Calculations on praseodymium bromide (No. 176) with r2SCAN+rVV10 yield a theoretical density of 5.22 g/cc and a formation energy with respect to competing phases of -248 meV/atom. Experiment gives it a density of 5.28 g/cm³ (hexagonal, 298 K).
With r2SCAN+rVV10, we obtain for BaNaSb (No. 189) a theoretical density of 4.47 g/cc, a formation energy with respect to competing phases of -80 meV/atom and a cohesive energy of 3.12 eV atom⁻¹.
Calculations on BiBaPoTe$_{2}$ (No. 129) with r2SCAN+rVV10 yield a theoretical density of 7.32 g/cc, a formation energy with respect to competing phases of 44 meV/atom, a cohesive energy of 3.35 eV atom⁻¹ and a total density of states (TDOS) at E$_{F}$ of 0.32 per eV per atom.
With DFT (PBE), we obtain for LiCrVCl6 (Pnn2) a theoretical density of 2.81 g/cc, a formation energy with respect to competing phases of 26 meV/atom and a cohesive energy of 3.51 eV atom⁻¹.